Calculated properties

formula	space group	theory	unit-cell volume (hexagonal axes) [Å³]	number of formula units Z
NaRb<sub>4</sub>H<sub>5</sub>	R-3m, No. 166	optB88-vdW	670.5	3